Computed values

compound	space group	functional	Frohlich constant for electrons	electron-polaron binding energy E_b [meV]	polaron-renormalized electron effective mass [m₀]	hole Fröhlich parameter α_h	averaged LO-phonon energy E_LO [meV]
Sr2ScO3Cl	P4/nmm	DFT (r2SCAN)	3.40	154	1.3	6.90	43